Computed values

| crystal | symmetry | functional | remark | net moment [μB/formula unit] |
|---|---|---|---|---|
| Au2 Ti1 | I4/mmm | DFT (PBEsol) | - | 0.30 |
| Ba3 Hf4 O12 Sr1 | I4/mmm | r2SCAN meta-GGA | - | 0.00 |
| Ag2 Ba1 S4 Si1 | I-42m | r2SCAN+rVV10 | - | 0.00 |
| C1 Fe6 Ga2 | P4/mmm | HSE12s | - | 17.91 |
| Ca2 Hg2 Mg7 | Ibam | r2SCAN meta-GGA | - | 0.00 |
| Ba1 Ge2 Ni2 O7 | I4/mmm | DFT (PBEsol) | not the ground state | 3.75 |
| Al1 Ga1 In2 O6 | P-1 | r2SCAN meta-GGA | - | 0.00 |
| C10H32CoN6O16S2 | P-1 | r2SCAN+U+rVV10 | - | 3.00 |